DFT results

[r2SCAN] Cu6Se2Te in C2/c: field gradient Vzz (Te) = -18.7 ×10²¹ V/m², field gradient's asymmetry (Te) = 0.70, field gradient Vzz (Se) = -13.2 ×10²¹ V/m², field gradient's asymmetry (Se) = 0.42
[r2SCAN] Ag4MnGe2S7 in Cc: field gradient Vzz (Mn) = 2.30 ×10²¹ V/m², field gradient's asymmetry (Mn) = 0.42, quadrupole coupling size (Mn) = 18.3 MHz, highest NQR line (Mn) = 5.33 MHz
[r2SCAN] L12 Co3V: field gradient Vzz (V) = 0.00 ×10²¹ V/m², field gradient Vzz (Co) = -1.50 ×10²¹ V/m², field gradient's asymmetry (Co) = 0.00, quadrupole coupling size (Co) = 15.2 MHz, highest NQR line (Co) = 3.26 MHz
[r²SCAN+rVV10] C6H15ClN2O in P21: field gradient Vzz (O) = -13.3 ×10²¹ V/m², field gradient's asymmetry (O) = 0.51, quadrupole coupling size (O) = 8.25 MHz, highest NQR line (O) = 2.36 MHz, field gradient Vzz (Cl) = -3.37 ×10²¹ V/m², field gradient's asymmetry (Cl) = 0.42
[r²SCAN+rVV10] Bi4Cu2LaY in P4mm: field gradient Vzz (La) = -0.10 ×10²¹ V/m², field gradient's asymmetry (La) = 0.00, quadrupole coupling size (La) = 0.508 MHz, highest NQR line (La) = 0.109 MHz, field gradient Vzz (Y) = -1.61 ×10²¹ V/m², field gradient's asymmetry (Y) = 0.00
[r2SCAN] CuGa2Mg3Y3 in P-62m: field gradient Vzz (Cu) = 0.64 ×10²¹ V/m², field gradient's asymmetry (Cu) = 0.00, quadrupole coupling size (Cu) = 3.41 MHz, highest NQR line (Cu) = 1.71 MHz, field gradient Vzz (Ga) = -4.39 ×10²¹ V/m², field gradient's asymmetry (Ga) = 0.00
[r2SCAN] Sr2RhPt3Sn4 in P-4m2: field gradient Vzz (Sr) = 1.55 ×10²¹ V/m², field gradient's asymmetry (Sr) = 0.05, quadrupole coupling size (Sr) = 11.4 MHz, highest NQR line (Sr) = 1.91 MHz, field gradient's asymmetry (Rh) = 0.00
[r²SCAN+rVV10] diamminecadmium chloride (Cd(NH3)2Cl2) in C2/m: field gradient Vzz (Cd) = -17.7 ×10²¹ V/m², field gradient's asymmetry (Cd) = 0.11, field gradient Vzz (N) = -5.19 ×10²¹ V/m², field gradient's asymmetry (N) = 0.06, quadrupole coupling size (N) = 2.56 MHz, highest NQR line (N) = 1.96 MHz
[r2SCAN] La4N2P in Cmcm: field gradient Vzz (P) = -1.89 ×10²¹ V/m², field gradient Vzz (N) = -1.51 ×10²¹ V/m², quadrupole coupling size (N) = 0.747 MHz, highest NQR line (N) = 0.570 MHz
[r2SCAN] GdIr4B4 in P42/n: field gradient Vzz (Gd) = 12.8 ×10²¹ V/m², field gradient's asymmetry (Gd) = 0.00, quadrupole coupling size (Gd) = 394 MHz, highest NQR line (Gd) = 197 MHz, field gradient Vzz (B) = 1.38 ×10²¹ V/m², field gradient's asymmetry (B) = 0.66
[r2SCAN] Cu2La8Mg in C2/m: field gradient Vzz (Mg) = -0.45 ×10²¹ V/m², field gradient's asymmetry (Mg) = 0.56, quadrupole coupling size (Mg) = 2.15 MHz, highest NQR line (Mg) = 0.611 MHz, field gradient Vzz (Cu) = -3.45 ×10²¹ V/m², field gradient's asymmetry (Cu) = 0.49
[r²SCAN+rVV10] Cs2GaS4Sc in Fddd: field gradient Vzz (Cs) = 7.78 ×10²¹ V/m², field gradient's asymmetry (Cs) = 0.52, quadrupole coupling size (Cs) = 0.645 MHz, highest NQR line (Cs) = 0.134 MHz, field gradient Vzz (Sc) = -1.82 ×10²¹ V/m², field gradient's asymmetry (Sc) = 0.51